Calculated properties

compound, symmetry, functional, result
Hf₃SSe₃Te₂, "P3m1, no. 156", rVV10, unit cell volume (Z = 1) 243.6 Å³; volume per atom 27.06 Å³
ZrIn, "P4/mmm, no. 123", r2SCAN meta-GGA, unit cell volume 43.88 Å³; number of atoms in the cell 2; volume per atom 21.94 Å³
MgNiB, Pnma, DFT (PBE), unit cell volume (12 atoms) 134.9 Å³
TaNbMoP₃, "Amm2, no. 38", DFT (PBEsol), unit cell volume 180.9 Å³; number of atoms in the cell 12
Ti₂SnSiO₈, "Pmmm, no. 47", SevenNet-0 (machine-learned potential), unit cell volume 127.4 Å³; number of formula units Z 1; volume per atom 10.62 Å³
MgLa₂Y, "P4/mmm, no. 123", HSEsol, unit cell volume 130.1 Å³; number of atoms in the cell 4
MnFeB₈, "P2/m, no. 10", r2SCAN meta-GGA, unit cell volume 71.53 Å³; number of atoms in the cell 10
K₂Be₂AsSb, "P6̄m2, no. 187", SCAN, unit cell volume (6 atoms) 150.8 Å³; volume per atom 25.14 Å³
CsSiO₆I, "P312, no. 149", LAK, unit cell volume 142.6 Å³; number of atoms in the cell 9
Fe₃Pd₄, "C2/m, no. 12", r2SCAN meta-GGA, unit cell volume (14 atoms) 195.2 Å³
Hf₂ZrN, "Cmmm, no. 65", MACE-MPA-0 (machine-learned potential), unit cell volume 141.3 Å³; number of atoms in the cell 8; volume per atom 17.67 Å³
HfVGe, "P4/nmm, no. 129", DFT (PBEsol), unit cell volume (Z = 2) 96.38 Å³
Ca₄Hf₃SnO₁₂, "P1̄, no. 2", DFT-LDA, unit cell volume 242.7 Å³; number of formula units Z 1; volume per atom 12.13 Å³
TaRh₃, "P6₃/mmc, no. 194", r2SCAN meta-GGA, unit cell volume (8 atoms) 115.4 Å³
Cs₂InBi, "Pbcm, no. 57", r2SCAN meta-GGA, unit cell volume (16 atoms) 727.8 Å³; volume per atom 45.49 Å³
α-MoB₂, "P6/mmm, no. 191", r2SCAN meta-GGA, unit cell volume 26.27 Å³; number of atoms in the cell 3
Rb₂HgF₅, "P4/mmm, no. 123", HSE12, unit cell volume 172.6 Å³; number of formula units Z 1; volume per atom 21.58 Å³
NbO, "Pm3̄m, no. 221", DFT (PBEsol), unit cell volume 73.62 Å³; number of atoms in the cell 6
ZnSiN2, P3m1, DFT (PBEsol), unit cell volume 41.84 Å³; number of atoms in the cell 4
Cd₂HgS₂Se, "P3m1, no. 156", DFT (PBE), unit cell volume (6 atoms) 165.7 Å³
Sc₅ON₄, "I4/m, no. 87", r2SCAN meta-GGA, unit cell volume (Z = 2) 225.2 Å³
CdZn₄SSe₄, "Imm2, no. 44", PET-OMAD-S+D3(BJ) (machine-learned potential), unit cell volume 441.1 Å³; number of formula units Z 2
Mg₂Zn₂H₅F₃, "Cm, no. 8", DFT (PBE), unit cell volume (24 atoms) 249.3 Å³
ordered InTe₀.₅Se₀.₅, "P4/mmm, no. 123", r2SCAN meta-GGA, unit cell volume (4 atoms) 111.3 Å³